First-principles data

1. Ba$_3$MgPt$_2$O$_9$ in P6$_3$/mmc, no. 194: DFT (r2SCAN) 5d-projected local density of states at the Fermi level per eV per barium atom 0.064, 5d-projected local density of states at the Fermi level per eV per platinum atom 0.98, 2p-projected local density of states at the Fermi level per eV per oxygen atom 0.42